Computed values

MgSb2I2 (P-3m1) was studied in r2SCAN+rVV10, where its unit cell volume equals 176.6 Å³ and its number of atoms in the cell equals 5.